Simulation summary

## WO3(001)/tetragonal HfO2(001) interface
r2SCAN+rVV10 results
work of interfacial separation: 0.637 J m⁻²
smallest cross-interface atomic separation: 2.45 Å
interface dipole potential: -1.21 eV

## film of Pb(111) on delafossite-type PtCoO2(01−12)
r2SCAN+rVV10 results
remark: this method failed its lab check
work of separation (WoS): 1.30 J m⁻²
work of adhesion W_ad (at most 2γ_metal): 0.93 J m⁻²
contact angle θ: 0 °

## TiAl3(001)/cubic GeTe(100) interface
r2SCAN+rVV10 results
remark: this method failed a lab check: work of separation
work of interfacial separation: 2.07 J m⁻²

## tetragonal ZrO2(001)/cubic GeTe(100) interface
r2SCAN+rVV10 results
work of interfacial separation: 0.52 J m⁻²
smallest cross-interface atomic separation: 1.91 Å
interface dipole potential: -0.40 eV